DFT results

Crystal & Space group & Case & Functional & Remark & Result \\
\hline
Na3VOS3 & Cmc21 & holes & HSE06 + spin-orbit coupling & - & Seebeck coefficient at 300 K (doping 1e+18 per cm³) 627 μV/K; Seebeck coefficient at 300 K (doping 1e+19 per cm³) 429 μV/K; Seebeck coefficient at 300 K (doping 1e+20 per cm³) 237 μV/K; Seebeck coefficient at 300 K (doping 1e+21 per cm³) 75 μV/K \\
monoclinic ordered Y$_3$SbTe$_{0.5}$Se$_{1.5}$ & C2/m & - & r²SCAN+rVV10 & - & mean interband ε2 from 800 to 2500 nm 16 \\
triclinic PdTeICl & P-1 & - & r²SCAN+rVV10 & - & electrons per atom (filled shells, Pd 4d) 9.1; band centre from the valence band top (filled shells, Pd 4d) -2.97 eV; electrons per atom (filled shells, Te 5s) 1.9; band centre from the valence band top (filled shells, Te 5s) -11.30 eV; electrons per atom (filled shells, Te 5p) 3.6; band centre from the valence band top (filled shells, Te 5p) -3.70 eV \\
CuAu(101) on ZrO2-ended BaZrO3(001) (cubic perovskite structure) & - & - & r²SCAN+rVV10 & - & spacing 2.33 Å \\
Zr4Pd5In & P4/mmm & +1% uniaxial strain along [110] & HSE06 & - & density of states within about 0.2 eV of the Fermi level 0.661 states/eV per atom; energy relative to the unstrained cell 0.522 meV/atom; uniaxial stress, positive in tension 1.040 GPa \\
monoclinic Ba$_3$RhC$_4$ & C2/m & - & r2SCAN & - & reflectance (450 nm) 31 %; reflectance (550 nm) 35 %; reflectance (633 nm) 35 %; reflectance (650 nm) 34 % \\
orthorhombic NiVTe$_2$ & Pmna & - & r²SCAN + spin-orbit coupling & - & orbital moments (spins along b, V) -0.022 μB \\
Hf5Zr2N2 & C2/m & - & Eliashberg theory (on r²SCAN's linear response, with PBEsol's spin-orbit correction) & - & Sommerfeld coefficient γ in r2SCAN, with any correction for spin-orbit coupling 34.47 mJ/(mol K²); superconducting temperature by anisotropic Eliashberg theory in r2SCAN, with any correction for spin-orbit coupling 6.1 K; electron-phonon coupling λ 0.81; superconducting temperature by isotropic Eliashberg theory in r2SCAN, with any correction for spin-orbit coupling 5.7 K; spread of the superconducting gap over the Fermi surface in r2SCAN, with any correction for spin-orbit coupling 38 %; London penetration depth without defects in r2SCAN, with any correction for spin-orbit coupling 112 nm \\
orthorhombic Y$_2$Au$_5$Al$_8$Si$_2$ & Cmmm & - & r2SCAN & - & elastic constant (C11) 163 GPa; elastic constant (C12) 98.4 GPa; elastic constant (C13) 82.8 GPa; elastic constant (C22) 173 GPa; elastic constant (C23) 90.9 GPa; elastic constant (C33) 157 GPa \\
antifluorite lithium telluride & - & - & HSE06 & - & calculated band gap 3.20 eV \\
monoclinic Th$_4$GeAsS$_2$ & P2/m & - & r²SCAN+rVV10 & - & resistivity times mean free path along worst axis 17.5 ×10⁻¹⁶ Ω m² \\
tetragonal YPtAuAg & I-4m2 & - & PBEsol & - & elastic constant C13 119.4 GPa; elastic constant C33 208.8 GPa; elastic constant C44 63.84 GPa; Poisson's ratio (Hill average) 0.353; longitudinal speed of sound in a polycrystal 3.806 km/s; transverse speed of sound in a polycrystal 1.812 km/s \\
monoclinic lanthanum tantalate & P2$_1$/c & holes & r²SCAN + spin-orbit coupling & - & highest power factor over relaxation time (300 K) 11 ×10¹⁰ W/(m K² s); highest power factor over relaxation time (600 K) 18 ×10¹⁰ W/(m K² s); highest power factor over relaxation time (900 K) 19 ×10¹⁰ W/(m K² s) \\
tetragonal BaScZn$_2$ & P4/mmm & - & r2SCAN & - & colour CIELAB (L*) 80; colour CIELAB (a*) -6; colour CIELAB (b*) 6; colour CIELAB (C*) 9 \\
baddeleyite-type niobium oxynitride & P2$_1$/c & $\mathrm{C_{O}}$ & r²SCAN with HSE06 band edges & further charges may be stable & zero phonon line (electron capture at charge +3) 1.58 eV; relaxation energy (electron capture at charge +3) 0.98 eV; mean phonon energy (electron capture at charge +3) 26 meV; lower bound on the Huang Rhys factor (electron capture at charge +3) 38.0; classical barrier to nonradiative capture (electron capture at charge +3) 0.09 eV; emission peak if radiative (electron capture at charge +3) 0.60 eV \\
orthorhombic ordered Ge$_{0.25}$Si$_{0.75}$ & Pmn2$_1$ & - & r2SCAN & - & lattice constant a 3.885 Å; lattice constant b 7.768 Å; lattice constant c 5.493 Å; density 3.143 g/cm³; mean distance to the nearest neighbour 2.364 Å \\
HfAl2Si & I-4m2 & - & HSE06 & - & density of states within about 0.2 eV of the Fermi level 0.178 states/eV per atom; mean Fermi velocity 5.775 10⁵ m/s \\
rhombohedral Ga$_3$Al$_4$N$_7$ & R3m & - & PBEsol & - & elastic constant C13 84.98 GPa; elastic constant C33 416.6 GPa; elastic constant C44 96.60 GPa; Poisson's ratio (Hill average) 0.259; Vickers hardness (empirical estimate) 16.96 GPa; longitudinal speed of sound in a polycrystal 8.731 km/s \\
Cs2KCl3 & P-3m1 & - & HSE06 & - & calculated band gap 6.29 eV \\
cubic indium germanate & - & $\mathrm{Sb_{Ge}}$ & DD-RSH-CAM & further charges may be stable & transition level above valence band (+1/0) 4.15 eV; transition level below conduction band (+1/0) 0.00 eV \\
Na2AcIO6 & P21/c & - & r2SCAN & - & volume 14.0 Å³ per atom \\
Rb2AgZrOF5 & I4mm & on the lattice of Rb2NaZrOF5 & r2SCAN & - & lowest optical phonon at the zone centre (negative if imaginary) -90.69 cm⁻¹; mean electronic relative permittivity 2.598; long-wavelength refractive index (mean over directions) 1.612; birefringence (extraordinary less ordinary index) 0.084 \\
orthorhombic BaRhSn$_4$ & Cmcm & - & r2SCAN & - & states at the Fermi level per eV per atom of its element (Ba 5d) 0.25; states at the Fermi level per eV per atom of its element (Rh 4d) 0.45; states at the Fermi level per eV per atom of its element (Sn 5s) 0.070; states at the Fermi level per eV per atom of its element (Sn 5p) 0.34 \\
La$_3$Cd gate on HfO$_2$ & - & - & r²SCAN with HSE06 band edges & a learned potential made the glass; doubtful & hole barrier 4.616 eV \\
NiRu4Al5 & P3m1 & - & PET-OMat-S (machine-learned potential) & - & elastic constant C44 3.50 GPa; Poisson's ratio (Hill average) 0.410 \\
Ag2HgGeTe3Se & Cm & - & HSE06 & - & calculated least direct gap 0.34 eV; density 6.39 g/cm³; energy above competing phases 16 meV/atom \\
rhombohedral Ga$_2$Al$_2$BSb$_5$ & R3m & - & MS0 & doubtful: it includes the strain energy of another functional's geometry & formation energy 0.02 eV per atom \\
cubic ZrNbFe$_4$ & F-43m & double counting: fixed, bands: pbesol, kelvin: 600 & PBEsol+DMFT at 600 K with a fixed double counting & - & magnetic ions' share of the states at the poorer edge of the gap by DMFT, taken as 0 if there is no gap or a wide band sets it 0.00 % \\
zincblende gallium phosphide & - & sulfur interstitial migration, q=0 & r2SCAN & - & migration barrier (in all three dimensions) 0.86 eV \\
orthorhombic YReB$_4$ & Pbam & - & r²SCAN+rVV10 & - & formation energy -0.65 eV per atom \\
trigonal Cd$_3$Se$_2$Te & P3m1 & - & LC-ωPBE & - & calculated smallest direct gap 5.468 eV \\
tetragonal BaPd$_2$Sb$_2$(101) surface & I4/mmm & Sb termination above Pd & r²SCAN+rVV10 & - & work function 4.52 eV \\